DFT results

r²SCAN run on WRuPd in Cmcm finished: interband ε2 (3 eV) = 31, interband ε2 (5 eV) = 11
r²SCAN run on PdAg2F in P-6m2 finished: interband ε2 (3 eV) = 6.3, interband ε2 (5 eV) = 5.4